Compound & Space group & Theory & Result \\
\hline
Ti3Sn & Pmmn & DFT (PBEsol) & unit cell volume (Z = 2) 138.8 Å³ \\
trigonal Ta$_{3}$MoN$_{2}$ & P3m1 & DFT (PBEsol) & unit cell volume (6 atoms) 77.57 Å³; volume per atom 12.93 Å³ \\
hexagonal Ba$_{2}$MgF$_{6}$ & P6$_{3}$mc & DFT (r2SCAN) & unit cell volume 261.2 Å³; number of atoms in the cell 18 \\
Sr2AgCd & Amm2 & r²SCAN+rVV10 & cell volume (8 atoms) 263.7 Å³ \\
orthorhombic HfTi$_{3}$Ge$_{4}$ & Pmmm & DFT (r2SCAN) & cell volume 133.9 Å³; number of formula units Z 1; volume per atom 16.73 Å³ \\
3R-CuGaO$_{2}$ & - & hybrid DFT (HSE06) & volume of the unit cell (hexagonal axes, Z = 3) 131.8 Å³ \\
D022-TiGa$_{3}$ & - & r²SCAN+rVV10 & cell volume V 122.2 Å³; number of atoms in the cell 8 \\
NdIr3Ga2 & P6/mmm & DFT (r2SCAN) & cell volume 104.3 Å³; number of atoms in the cell 6 \\
epsilon-Cu$_{3}$Sb & Pmmn & DFT (r2SCAN) & unit cell volume 116.8 Å³; number of atoms in the cell 8 \\
rhombohedral Hf$_{3}$Al$_{2}$B$_{4}$ & R32 & r²SCAN+SOC & volume of the conventional unit cell (hexagonal axes, 27 atoms) 334.3 Å³ \\
Zn3BPO7 & Cm & SevenNet-l3i5 (machine-learned potential) & volume of the conventional unit cell 553.1 Å³; number of formula units Z 4 \\
triclinic BiMoSbSe$_{5}$ & P1 & r²SCAN+rVV10 & cell volume V 1058 Å³; number of formula units Z 5 \\
monoclinic La$_{2}$PdRh & Pm & DFT (r2SCAN) & unit cell volume 98.12 Å³; number of formula units Z 1 \\
hexagonal Mg$_{14}$AlGa & P$\bar{6}$m2 & PET-MAD-S 1.6 (machine-learned potential) & cell volume V 345.9 Å³; number of formula units Z 1 \\
cubic BaLaMgTaO$_{6}$ & F$\bar{4}$3m & hybrid DFT (HSE06) & cell volume 519.2 Å³; number of formula units Z 4; volume per atom 12.98 Å³ \\
triclinic PdPt$_{7}$In$_{4}$ & P$\bar{1}$ & HSEsol & conventional cell volume 194.0 Å³; number of atoms in the cell 12 \\